First-principles data

Formula	Space group	Case	Theory	Energy gap to the conduction band edge at the zone-boundary point k = (0.5, 0, 0.5) [eV]
LaSc$_{0.125}$Lu$_{0.875}$O$_3$	No. 62	random solid solution	hybrid DFT (HSE06)	6.54